Compound & Space group & Functional & Result \\
\hline
Ge$_3$Se$_4$Sn$_3$Te$_2$ & Cm, No. 8 & DFT (PBEsol) & unit cell volume (24 atoms) 613.8 Å³; volume per atom 25.57 Å³ \\
O$_2$Pd & I4$_1$/amd, No. 141 & CHGNet 0.3.0 (machine-learned potential) & unit cell volume (Z = 4) 156.9 Å³ \\
InSnY & P3m1, No. 156 & DFT (r2SCAN) & unit cell volume (3 atoms) 82.36 Å³; volume per atom 27.45 Å³ \\
Pu2OSeBr2 & Pmc21 & r2SCAN+rVV10 & conventional cell volume 319.8 Å³; number of formula units Z 2 \\
S$_3$Se$_2$Sn$_4$Sr & Immm, No. 71 & DFT (PBEsol) & conventional cell volume 510.9 Å³; number of formula units Z 2; volume per atom 25.54 Å³ \\
CdHgMg$_4$Se$_6$ & P1, No. 1 & MACE-MPA-0 (machine-learned potential) & cell volume (12 atoms) 338.9 Å³ \\
SiTe$_2$ & P6$_3$/mmc, No. 194 & r2SCAN+rVV10 & unit cell volume (6 atoms) 157.0 Å³ \\
S$_2$SnTe$_2$W & Imm2, No. 44 & LAK & unit cell volume 732.7 Å³; number of atoms in the cell 24; volume per atom 30.53 Å³ \\
CdNa$_2$S$_4$Ti & I$\bar{4}$, No. 82 & r2SCAN+rVV10 & conventional cell volume (Z = 2) 405.1 Å³ \\
InMgRh$_2$ & Fm$\bar{3}$m, No. 225 & DFT (r2SCAN) & unit cell volume (16 atoms) 249.7 Å³ \\
Ni$_{14}$RhV & Amm2, No. 38 & DFT (r2SCAN) & unit-cell volume 349.4 Å³; number of atoms in the cell 32; volume per atom 10.92 Å³ \\
B$_2$CLuNi$_2$ & I4/mmm, No. 139 & DFT (PBEsol) & cell volume V (Z = 2) 123.3 Å³ \\